First-principles data

[r2SCAN shifted to the HSE06 gap] TlCrPa2O8 [Cmmm]: static index of refraction (electronic only) = 2.16, electronic part of the relative permittivity (εel) = 4.65, refractive index at 589 nm = 2.22, static electronic birefringence = 0.170, 589 nm birefringence = 0.193, Abbe number Vd = 24
[DFT-HSE06] rutile SnO2 [P42/mnm], Ga on Sn's site next to Ta on Sn's site: spin magnetic moment in the +1 charge state = 1 Bohr magnetons, spin magnetic moment in the 0 charge state = 0 Bohr magnetons